Calculations on glassy B20Co10Fe70 with DFT-r2SCAN (remark: a learned potential made the glass; this method failed its lab check) yield a phononic thermal conductivity kph at room temperature of 0.97 W/m·K.

Calculations on P63/mmc MnAs(10-10) on P-4m2 Si3Ge(112) [diamond structure (110)] with r²SCAN+rVV10 with HSE06 band edges (remark: this method failed a lab check: a barrier's change between two metals on one substrate) yield a Schottky barrier Φn of 0.41 eV and a Schottky barrier Φp of 0.42 eV.